Nd4Ni3O8 [No. 139]
functional: r2SCAN+U
average Bader charge of Nd: 2.15 e
average Bader charge of Ni: 0.80 e
average Bader charge of O: -1.37 e

InV4Se8 [R-3m]
functional: r²SCAN
average Bader charge of In: 1.22 e
average Bader charge of V: 1.40 e
average Bader charge of Se: -0.85 e

La11Ru3C18 [No. 148]
functional: r²SCAN
average Bader charge of La: 1.65 e
average Bader charge of Ru: -0.17 e
average Bader charge of C: -0.98 e

La2Sc2Mg15 [No. 166]
functional: r²SCAN
average Bader charge of La: 1.13 e
average Bader charge of Sc: 0.71 e

CaMg4Pd5 [No. 123]
functional: r²SCAN
average Bader charge of Ca: 1.30 e
average Bader charge of Mg: 1.58 e
average Bader charge of Pd: -1.52 e

Rb2TlHoF6 [I4/m]
functional: r²SCAN
average Bader charge of Rb: 0.91 e
average Bader charge of Tl: 0.87 e
average Bader charge of Ho: 2.33 e
average Bader charge of F: -0.84 e

RbK3Na2Br6 [No. 12]
functional: r2SCAN+rVV10
average Bader charge of Rb: 0.82 e
average Bader charge of K: 0.83 e
average Bader charge of Na: 0.89 e
average Bader charge of Br: -0.85 e

MnZrTe4 [No. 10]
functional: r2SCAN+rVV10
average Bader charge of Mn: 0.89 e
average Bader charge of Zr: 1.75 e
average Bader charge of Te: -0.66 e

V2Rh9Al [No. 123]
functional: r²SCAN
average Bader charge of V: 1.30 e
average Bader charge of Rh: -0.50 e
average Bader charge of Al: 1.94 e

Ca2YSe3 [No. 71]
functional: r2SCAN+rVV10
average Bader charge of Ca: 1.44 e
average Bader charge of Y: 1.80 e
average Bader charge of Se: -1.56 e

YZr2Zn6 [P6/mmm]
functional: r²SCAN
average Bader charge of Y: 1.58 e
average Bader charge of Zr: 1.38 e
average Bader charge of Zn: -0.72 e

Ba2Pd3In5 [Ibam]
functional: r²SCAN
average Bader charge of Ba: 1.28 e
average Bader charge of Pd: -0.92 e
average Bader charge of In: 0.04 e

LiCo(SeO4)2 [C2/m]
functional: r2SCAN+U
average Bader charge of Li: 0.92 e
average Bader charge of Co: 1.84 e
average Bader charge of Se: 2.99 e
average Bader charge of O: -1.09 e

BaCaGa4 [Immm]
functional: r²SCAN
average Bader charge of Ba: 1.22 e
average Bader charge of Ca: 1.42 e
average Bader charge of Ga: -0.66 e

C24H32Cl2N8O2Pt [P-1]
functional: r2SCAN+rVV10
average Bader charge of N: -0.84 e
average Bader charge of H: 0.13 e
average Bader charge of Pt: 0.70 e
average Bader charge of C: 0.20 e
average Bader charge of O: -0.83 e
average Bader charge of Cl: -0.55 e

Ba3Fe2TcO9 [No. 164]
functional: r2SCAN+U
average Bader charge of Ba: 1.59 e
average Bader charge of Fe: 1.88 e
average Bader charge of Tc: 2.48 e
average Bader charge of O: -1.22 e

Mg4Te3S [Pmm2]
functional: r2SCAN+rVV10
average Bader charge of Mg: 1.63 e
average Bader charge of Te: -1.60 e
average Bader charge of S: -1.70 e

NaH2F3 [Pnma]
functional: r²SCAN
average Bader charge of Na: 0.91 e
average Bader charge of H: 0.75 e
average Bader charge of F: -0.80 e

Ac2MgSnO6 [No. 14]
functional: r²SCAN
average Bader charge of Mg: 1.76 e
average Bader charge of Ac: 2.27 e
average Bader charge of Sn: 2.51 e
average Bader charge of O: -1.47 e

Zr4Pt [No. 139]
functional: r²SCAN
average Bader charge of Zr: 0.52 e
average Bader charge of Pt: -1.88 e

ScFeNi2C [P4/mmm]
functional: r²SCAN
average Bader charge of Sc: 1.56 e
average Bader charge of Fe: 0.12 e
average Bader charge of Ni: -0.21 e
average Bader charge of C: -1.26 e

Sr3In4Ga2 [C2/m]
functional: r²SCAN
average Bader charge of Sr: 1.34 e
average Bader charge of In: -0.69 e
average Bader charge of Ga: -0.63 e

SrMg9Zn2 [No. 141]
functional: r²SCAN
average Bader charge of Sr: 1.29 e
average Bader charge of Zn: -3.99 e

Cs2ZnCrS4 [No. 70]
functional: r2SCAN+rVV10
average Bader charge of Cs: 0.83 e
average Bader charge of Zn: 0.88 e
average Bader charge of Cr: 1.37 e
average Bader charge of S: -0.98 e